TeSe3O (space group P1) was studied in r²SCAN+D3(BJ)-ATM, where its hole effective mass (harmonic mean over directions) equals 1.107 m_e.

WMo3S6Se2 (space group Imm2) (at 2 GPa) was studied in r²SCAN+D3(BJ), where its hole effective mass (harmonic mean over directions) equals 0.687 m_e.

Within DFT (PBEsol), SrGe2Se3 (space group P-3m1) is found to have a hole effective mass (harmonic mean over directions) of 0.290 m_e, a Hill-averaged shear modulus GH of 37.09 GPa, a modulus of elasticity (Hill average) of 91.60 GPa, an elastic modulus C11 of 101.4 GPa and an elastic modulus C12 of 24.60 GPa.

Sn3N4 (space group Pnma) was studied in DFT-LDA (remark: doubtful), where its hole effective mass (harmonic mean over directions) equals 1.663 m_e.

Within vdW-DF3-opt2, HfNiGe (space group F-43m) is found to have a hole effective mass (harmonic mean over directions) of 0.504 m_e.

Within r²SCAN+D3(BJ), Sb4AsPTeS3 (space group Cm) is found to have a hole effective mass (harmonic mean over directions) of 0.207 m_e and an E_mix (ref. Sb4As2TeS3 and Sb4P2TeS3, both Cm) of 5.750 meV atom⁻¹.

MgIn2SnO6 (space group P-3m1) was studied in r²SCAN+D3(BJ) (remark: doubtful), where its hole effective mass (harmonic mean over directions) equals 0.904 m_e.

C2H4O2SSe (space group Pc) (at 3 GPa) was studied in rev-vdW-DF2, where its hole effective mass (harmonic mean over directions) equals 1.272 m_e.

Within DFT (PBEsol), LiBC (space group P63/mmc) is found to have a hole effective mass (harmonic mean over directions) of 0.601 m_e.

Ti3Ni3GeSi2 (space group Imm2) was studied in r2SCAN meta-GGA, where its hole effective mass (harmonic mean over directions) equals 0.888 m_e and its optical transition energy (median) equals 2.806 eV.

C6H8S4 (space group P1) (P = 4 GPa) was studied in rVV10 (remark: doubtful), where its hole effective mass (harmonic mean over directions) equals 2.079 m_e.

Ge2Bi2Te3Se3 (space group Cm) was studied in SCAN+rVV10 (remark: doubtful: the gap is so narrow that the bands may be inverted), where its hole effective mass (harmonic mean over directions) equals 0.283 m_e.

Within DFT (PBEsol), SrMgOTe (space group P63mc) is found to have a hole effective mass (harmonic mean over directions) of 0.450 m_e, a Hill-averaged shear modulus GH of 24.20 GPa, a modulus of elasticity (Hill average) of 62.22 GPa, an elastic modulus C11 of 81.35 GPa and an elastic modulus C12 of 37.37 GPa.

Mg2GeSi2O8 (space group C2/m) was studied in r2SCAN meta-GGA (remark: doubtful), where its hole effective mass (harmonic mean over directions) equals 6.240 m_e.

Within r2SCAN meta-GGA, La2Zr2O7 (space group C2/m) (under biaxial strain of +3% in the (001) plane) (remark: doubtful) is found to have a hole effective mass (harmonic mean over directions) of 1.968 m_e.

Within r2SCAN meta-GGA, Ag3CuCl4 (space group I-42m) is found to have a hole effective mass (harmonic mean over directions) of 1.637 m_e.